Simulation summary

Calculations on HgAcCsTe₃ [Cmcm] with r2SCAN+rVV10 yield a closest Hg–Te contact distance of 2.81 angstrom, a closest Ac–Te contact distance of 3.30 angstrom and a closest Cs–Te contact distance of 3.82 angstrom.

Calculations on Bi₂La₄AsSe [P2/m] with r2SCAN+rVV10 yield a closest La–As contact distance of 3.10 angstrom, a closest La–Se contact distance of 3.14 angstrom and a closest La–Bi contact distance of 3.24 angstrom.

Calculations on GaPt₂Y₂ [C2/c] with r2SCAN yield a closest Pt–Ga contact distance of 2.61 angstrom and a closest Y–Pt contact distance of 2.93 angstrom.

Calculations on Rh₂ScLi₃O₆ [C2/m] with r2SCAN yield a closest Li–O contact distance of 2.02 angstrom, a closest Rh–O contact distance of 2.05 angstrom and a closest Sc–O contact distance of 2.10 angstrom.

Calculations on InMoV₂ [P4/mmm] with r2SCAN yield a closest V–Mo contact distance of 2.63 angstrom and a closest V–In contact distance of 2.88 angstrom.

Calculations on AcRhPbO [P4/nmm] with r2SCAN yield a closest Ac–O contact distance of 2.49 angstrom and a closest Rh–Pb contact distance of 2.66 angstrom.

Calculations on Ti₄GePN₂ [P-6m2] with r2SCAN yield a closest Ti–N contact distance of 2.10 angstrom, a closest Ti–P contact distance of 2.48 angstrom and a closest Ti–Ge contact distance of 2.71 angstrom.

With r2SCAN, we obtain for Sn₂GaAu₃ [I4/mmm] a closest Au–Ga contact distance of 2.61 angstrom and a closest Au–Sn contact distance of 2.79 angstrom.

With r2SCAN+U, we obtain for CrMn₂SrF₈ [Cmmm] a closest Cr–F contact distance of 2.02 angstrom, a closest Mn–F contact distance of 2.11 angstrom and a closest Sr–F contact distance of 2.38 angstrom.

Calculations on C16H11Cl4CsO6 [P-1] with r2SCAN+rVV10 yield a closest H–C contact distance of 1.08 angstrom, a closest H–O contact distance of 1.21 angstrom, a closest C–O contact distance of 1.23 angstrom, a nearest-neighbour C–C distance of 1.38 angstrom, a closest C–Cl contact distance of 1.73 angstrom and a closest Cs–O contact distance of 3.03 angstrom.

Calculations on SnAgSc [P6₃mc] with r2SCAN yield a closest Ag–Sn contact distance of 2.74 angstrom and a closest Sc–Ag contact distance of 2.93 angstrom.

With r2SCAN+rVV10, we obtain for AuK₃Cl₆ [P2₁/c] a closest Au–Cl contact distance of 2.31 angstrom and a closest K–Cl contact distance of 3.07 angstrom.

With r2SCAN, we obtain for Pt₁₄MnTi [P4/mmm] a nearest-neighbour Pt–Pt distance of 2.74 angstrom, a closest Ti–Pt contact distance of 2.74 angstrom and a closest Mn–Pt contact distance of 2.75 angstrom.

With r2SCAN, we obtain for RhLuF₇ [P2₁] a closest Rh–F contact distance of 1.89 angstrom and a closest Lu–F contact distance of 2.10 angstrom.

Calculations on Pt₅CaAs [R-3] with r2SCAN yield a closest Pt–As contact distance of 2.37 angstrom, a nearest-neighbour Pt–Pt distance of 2.73 angstrom and a closest Ca–Pt contact distance of 3.06 angstrom.

With r2SCAN, we obtain for Sr₃P₂O₂S₆ [P-3m1] a closest P–O contact distance of 1.51 angstrom, a closest P–S contact distance of 2.05 angstrom, a closest Sr–O contact distance of 2.39 angstrom and a closest Sr–S contact distance of 2.98 angstrom.